Calculated properties

SrMgSn2Al (I-4m2) by r²SCAN => volume 27.1 Å3/atom